According to r²SCAN+U, SrCuO2 (Cmcm) has a total spin moment of 0.00 μB per formula unit.

According to B3PW91, CaMnCr4Se8 (F-43m) (remark: another spin order may be lower) has a total spin moment of 17.00 μB per formula unit.